Computed values

Calculations on YFeN2 (C2/m) with r²SCAN yield a calculated band gap of 0.65 eV.
Calculations on ordered PbSn₄Se₀.₅S₀.₅Te₄ (Cmmm) with PBEsol (remark: doubtful) yield a formation energy of -0.35 eV/atom.
With r²SCAN+rVV10, we obtain for a ScPdSb(110)/Ga₂Te₅(101) stack a work of separation of 1.16 J/m², a shortest distance across of 2.65 Å and an interface dipole of -0.360 eV.
Calculations on AgAsS (Pnma) with HSE06 with spin–orbit coupling yield a undoped conductivity over relaxation time (300 K) of 1.9e-05 ×10¹⁸ per Ω m s, a undoped conductivity over relaxation time (600 K) of 0.018 ×10¹⁸ per Ω m s and a undoped conductivity over relaxation time (900 K) of 0.23 ×10¹⁸ per Ω m s.
Calculations on scheelite-type W₂SmNaO₈(114) (I4̄) with r²SCAN+rVV10 yield a surface energy of 0.93 J/m2.
Calculations on Ru₂Ca₂Ge₂C (C2/m) with r²SCAN (remark: metallic, and in good metals electrons carry most of the heat) yield a bulk over shear modulus of 1.66, a longitudinal sound speed of 5.26 km/s, a transverse sound speed of 3.04 km/s, a mean sound speed of 3.38 km/s, a Debye temperature of 383 K and a minimum lattice thermal conductivity of 0.92 W/(m K).
Calculations on Ba₂GeBr₆ (P2₁/c) with r²SCAN+rVV10 yield a band centre from the valence band top (filled shells, Br 4p) of -2.21 eV.
With r²SCAN, we obtain for Ga₃Pd₂Sr (P6/mmm) a unscreened plasma energy of free electrons of 5.75 eV, a least unscreened plasma energy over polarisations of 5.58 eV, a lowest plasmon of 13.01 eV, a plasmonic quality −ε1/ε2 at 633 nm of 0.98, a sunlight absorbed by an opaque piece of 32 % and a daylight through a 10 nm film of 44 %.
Calculations on n-type carriers in Ni2In-type barium hydride with r²SCAN with spin–orbit coupling yield a highest power factor over relaxation time (300 K) of 11 ×10¹⁰ W/(m K² s), a highest power factor over relaxation time (600 K) of 32 ×10¹⁰ W/(m K² s) and a highest power factor over relaxation time (900 K) of 57 ×10¹⁰ W/(m K² s).
Calculations on zinc-blende MgSe (F-43m) with HSE06 yield a calculated least direct gap of 3.62 eV. When it is measured, the band gap is 4.05 eV (zinc blende, 300 K).
Calculations on the Ga vacancy in Ga₂Ca₃P₄ (C2/c) with r²SCAN with HSE06 band edges (remark: further charges may be stable) yield a zero phonon line (electron capture at charge -1) of 0.87 eV, a relaxation energy (electron capture at charge -1) of 0.76 eV, a mean phonon energy (electron capture at charge -1) of 19 meV, a lower bound on the Huang Rhys factor (electron capture at charge -1) of 40.8 and a classical barrier to nonradiative capture (electron capture at charge -1) of 0.00 eV.
With r²SCAN+rVV10, we obtain for CH₃O₃PPb(112̄0) (R3̄) (outermost layer H, subsurface half a layer of H and C, from the bulk band edges) a surface ionization energy of 6.35 eV.
With r²SCAN, we obtain for PdSmSb₂ (P4/nmm) an interband ε2 (0.5 eV) of 97, an interband ε2 (0.75 eV) of 47, an interband ε2 (1 eV) of 35, an interband ε2 (1.25 eV) of 25, an interband ε2 (1.5 eV) of 15 and an interband ε2 (2 eV) of 9.4.
Calculations on YSc2Zr3N6 (C2/m) with r²SCAN yield an interband ε2 (3 eV) of 2.2 and an interband ε2 (5 eV) of 5.0.
Calculations on Cu2AuAl2 (C2/m) with r²SCAN yield a volume of 13.9 Å³/atom.
With r²SCAN+U, we obtain for chromium oxide trifluoride (CrOF₃) (P4₁) a mean Bader basin volume (Cr) of 6.5 Å³, a mean Bader basin volume (O) of 13.8 Å³ and a mean Bader basin volume (F) of 12.9 Å³.
With rev-vdW-DF2, we obtain for Ta4MoSe10 (R3m) a density of states within about 0.4 eV of the Fermi level of 0.537 states/eV per atom.
Calculations on CaCu5-type LaCo5 (P6/mmm) with r²SCAN yield a density of 8.18 g/cm³. Experiment gives LaCo5 (P6/mmm) a density of 8.03 g/cm³ (X-ray density).
With r²SCAN, we obtain for GaPt₆Ni₅ (Cmmm) a states at Fermi level with spin-orbit coupling of 0.87 per eV per atom.
With r²SCAN shifted to the HSE06 gap, we obtain for Ag4Cl3F (Pmmn) a refractive index at 589 nm (along a) of 2.08, a refractive index at 589 nm (along b) of 2.04 and a refractive index at 589 nm (along c) of 2.08.
Calculations on NaSc(CO3)2 (R-3) with r²SCAN yield a calculated band gap of 4.53 eV.
With HSE06 with spin–orbit coupling, we obtain for Ag2CdSnSe4 (I-42m) a undoped conductivity over relaxation time (600 K) of 0.0052 ×10¹⁸ per Ω m s and a undoped conductivity over relaxation time (900 K) of 0.087 ×10¹⁸ per Ω m s.
With HSE06, we obtain for Mn₃O₅F (P2/m) a sizes of the largest moments within atomic spheres (Mn) of 3.16 μB and a sizes of the largest moments within atomic spheres (O) of 0.10 μB.
With HSE06, we obtain for V₂CPb (P6₃/mmc) a density of states within about 0.2 eV of the Fermi level of 0.274 states/eV per atom, a shear modulus (Hill average) of 58.27 GPa, a Young's modulus (Hill average) of 152.7 GPa, an elastic constant C11 of 237.1 GPa, an elastic constant C12 of 153.7 GPa and an elastic constant C13 of 55.61 GPa.
Calculations on ordered Li₃As₀.₅P₀.₅ (P6̄m2) with PET-OMat-S+D3(BJ) (machine-learned potential) yield a shear modulus (Hill average) of 39.44 GPa, a Young's modulus (Hill average) of 90.24 GPa, an elastic constant C11 of 112.6 GPa, an elastic constant C12 of 20.79 GPa, an elastic constant C13 of -1.84 GPa and an elastic constant C33 of 121.4 GPa.
Calculations on Sr3BiAlO6 (P21/c) with r²SCAN yield an electron density of states mass of 3.3 m_e, an effective density of conduction states at 300 K of 1.5e+20 per cm³, a distance to the next conduction band of 0.00 eV, a hole mass of 1.3 m_e, a hole density of states mass of 2.1 m_e and an effective density of valence states at 300 K of 7.6e+19 per cm³.
With r²SCAN+U, we obtain for CrCaF₅ (P2₁2₁2₁) a nearest neighbours (Cr–F) of 1.86 Å and a nearest neighbours (Ca–F) of 2.17 Å.
Calculations on Al₃Pt₄ScCa₂ (P4̄m2) with r²SCAN yield a quadrupole coupling size (Sc) of 12.1 MHz and a highest NQR line (Sc) of 2.58 MHz.
Calculations on Li2ZnSiTe4 (I-42m) with PET-OMAD-S (machine-learned potential) yield a lowest optical phonon at the zone centre (negative if imaginary) of 52.40 cm⁻¹.
Calculations on amorphous As43Sb18Se39 with r²SCAN+rVV10 (remark: a learned potential made the glass; its conductivities tend to be high) yield a Cahill-Pohl minimum thermal conductivity at 300 K of 0.28 W/(m K), a Cahill-Pohl minimum thermal conductivity at high temperature of 0.29 W/(m K), a longitudinal speed of sound of 2.32 km/s and a transverse speed of sound of 1.26 km/s.
With r²SCAN+U, we obtain for PuTlNaCl₆ (P3̄1c) a magnetisation of 0.16 T.
Calculations on NbNa₂KS₄(101) (P4̄2₁c) (against: InP) with band alignment (HSE06, as a correction to r²SCAN+rVV10) (remark: about 1.8 eV less on a face of like energy) yield a barrier for electrons from InP by HSE06 at the most stable face of 2.23 eV.